Q: What does DFT (PBEsol) give for the (112) surface of NbNiAs (space group Pnma) (no spin)?
A: The vacuum work function is 4.54 eV.

Task: estimate the r2SCAN meta-GGA result for the (0001) hexagonal ErCuGe surface (space group No. 186) (top layer Er, then Ge).
Answer: vacuum work function 3.67 eV